| Formula | Space group | Theory | Aggregate shear-wave velocity V_S [km/s] | θ_D^el [K] |
|---|---|---|---|---|
| Ag3ClI2 | Imm2, no. 44 | DFT (PBEsol) | 0.956 | 103.2 |